Simulation summary

orthorhombic HfSTe (Aem2, #39) by r2SCAN+rVV10 → cell volume 325.2 Å³, number of formula units Z 4